{"compound": "HfN₆P₂Si", "space_group": "#15", "method": "r²SCAN", "magnetic moment [μB/formula unit]": 0.00}
{"compound": "BrFe₂I₅", "space_group": "#1", "method": "r2SCAN+U+rVV10", "magnetic moment [μB/formula unit]": 0.00}
{"compound": "Cr₂NiO₆Sc", "space_group": "#146", "method": "WC", "remark": "another spin order may be lower", "magnetic moment [μB/formula unit]": 3.0}
{"compound": "CoMoTa₂", "space_group": "#225", "method": "r²SCAN", "magnetic moment [μB/formula unit]": 1.0}
{"compound": "Na5AuO3", "space_group": "C2/m", "method": "r²SCAN", "magnetic moment [μB/formula unit]": 0.00}
{"compound": "sarcopside Fe₃O₈P₂", "space_group": "#14", "method": "r2SCAN+U", "magnetic moment [μB/formula unit]": 4.00}
{"compound": "TlPrF4", "space_group": "Pnma", "method": "r²SCAN", "remark": "4f moments left out", "magnetic moment [μB/formula unit]": 0.00}
{"compound": "Cl₅RbSn₂", "space_group": "#140", "method": "r2SCAN+rVV10", "magnetic moment [μB/formula unit]": 0.00}
{"compound": "H₄NaPd", "space_group": "#65", "method": "r2SCAN+rVV10", "magnetic moment [μB/formula unit]": 0.00}
{"compound": "PtSe₄", "space_group": "#14", "method": "r2SCAN+D4", "magnetic moment [μB/formula unit]": 0.00}
{"compound": "Pt3PdFe3", "space_group": "R3", "method": "GGA-PBEsol", "remark": "another spin order may be lower", "magnetic moment [μB/formula unit]": 10.23}
{"compound": "YScN2", "space_group": "R-3m", "method": "HSE", "magnetic moment [μB/formula unit]": 0.00}
{"compound": "Ba2PdO3", "space_group": "Immm", "method": "r²SCAN", "magnetic moment [μB/formula unit]": 0.00}
{"compound": "O₁₅Pb₂Sr₃Ta₄", "space_group": "#165", "method": "HSE", "magnetic moment [μB/formula unit]": 0.00}
{"compound": "Ba₂F₂FeO₂", "space_group": "#139", "method": "GGA-PBEsol", "remark": "another spin order may be lower", "magnetic moment [μB/formula unit]": 3.39}
{"compound": "Ni2CuBe2Si", "space_group": "P-3m1", "method": "r²SCAN", "magnetic moment [μB/formula unit]": 0.00}